DFT results

With r²SCAN, we obtain for Hf₂Ni₂Sn (Immm) a magnetic moment of 0.00 μB per formula unit.
With r²SCAN+rVV10, we obtain for HgGaS2Cl (Pnnm) a magnetic moment of 0.00 μB/formula unit.
With r²SCAN, we obtain for FeCo2Ni2 (P-1) (remark: another spin order may be lower) a magnetic moment of 7.77 μB/formula unit.
Calculations on FeSnPb (Ima2) with r²SCAN (remark: another spin order may be lower) yield a magnetic moment of 2.23 μB/formula unit.
With BLYP, we obtain for LaBiRu2O6 (R3) (remark: another spin order may be lower) a total magnetic moment of 1.92 μB per formula unit.
With r²SCANh, we obtain for half-Heusler MnNiSb (F-43m) a total magnetic moment per formula unit of 4.07 μB.
With r²SCAN, we obtain for Ca₃Hg₂ (P4/mbm) a total magnetic moment per formula unit of 0.00 μB.
With GGA-PBEsol, we obtain for BaFe2ZrO6 (P4/mmm) (remark: another spin order may be lower) a magnetic moment of 5.13 μB/formula unit.
With r²SCAN, we obtain for Ca₃IrN (Pnma) a net magnetic moment of 0.00 μB per formula unit.
With r²SCAN, we obtain for Sr2ZrTaO6 (C2/m) a total spin moment of 0.00 μB/formula unit.
Calculations on AlS (P3̄m1) with r²SCAN+rVV10 yield a total spin moment of 0.00 μB per formula unit.
Calculations on Ta₈Sn (I4/mmm) with r²SCAN yield a magnetic moment of 0.00 μB/formula unit.
Calculations on BeHF (P1̄) with r²SCAN yield a total spin moment of 0.00 μB per formula unit.
With r²SCAN, we obtain for LaY₂N₃ (P6₁) a magnetic moment of 0.00 μB/formula unit.
With r²SCAN, we obtain for Zr₂Mn₃Fe (Ama2) a magnetic moment per formula unit of 0.00 μB.
With r²SCAN, we obtain for clinopyroxene MnGeO₃ a magnetic moment of 0.00 μB/formula unit.
With PBE0, we obtain for Ba₂LuTaO₆ (Fm3̄m) a net magnetic moment of 0.00 μB per formula unit.
Calculations on KRuO₃ (R3̄) with HSE yield a net moment of 0.00 μB/formula unit.
Calculations on NaTlRuCl₆ (C2) with r²SCAN+rVV10 yield a total magnetic moment of 0.00 μB/formula unit.
Calculations on Ta2CrFeRu2 (C2/m) with r²SCAN (remark: doubtful; another spin order may be lower) yield a total spin moment per formula unit of 1.20 μB.
With r²SCAN, we obtain for ThNi₂Si (R3̄m) a total magnetic moment of 0.00 μB per formula unit.
Calculations on Hf₂MnRu (P4/mmm) with r²SCAN yield a total spin moment per formula unit of 0.00 μB.
With r²SCANh, we obtain for Bi2MnO4 (P42/mbc) a net magnetic moment of 0.00 μB per formula unit.
With LDA, we obtain for InVS2Se2 (Cm) (remark: another spin order may be lower) a magnetic moment of 1.94 μB/formula unit.
With r²SCAN, we obtain for MoFeRuZn (F4̄3m) a total magnetic moment per formula unit of 0.00 μB.
With r²SCAN+rVV10, we obtain for Cd2TeSe (I-42d) a total magnetic moment per formula unit of 0.00 μB.
Calculations on Sr(O2)2 (I4/mcm) with r²SCAN yield a magnetic moment of 0.00 μB/formula unit.
With GGA-PBEsol, we obtain for Nb4FeS8 (F-43m) (remark: another spin order may be lower) a magnetic moment of 4.16 μB per formula unit.
Calculations on MoVS₂Te₂ (P6̄m2) with optB86b-vdW (remark: another spin order may be lower) yield a total spin moment per formula unit of 0.96 μB.
With r²SCAN, we obtain for TiO (F4̄3m) a total magnetic moment of 0.2 μB/formula unit.
Calculations on Ir2BiO6 (P-31m) with HISS (remark: not the ground state) yield a net magnetic moment of 2.86 μB/formula unit.
Calculations on ScHf5N5 (C2/m) with r²SCAN+rVV10 yield a net moment of 0.00 μB/formula unit.